Computed values

## BiLaOS2 (P4/nmm, tetragonal)
PBE+D3(BJ)-ATM results
cell volume (10 atoms): 226.0 Å³